Calculated properties

crystal & symmetry & case & method & remark & midgap formation energy [eV] \\
\hline
Cu$_2$O$_3$ & Fdd2, orthorhombic & substitutional chlorine impurity at the oxygen site, 8a site (0, 0, 0.08), in equilibrium with the host's decomposition products & r²SCAN with HSE06 band edges & further charges may be stable & 1.90 \\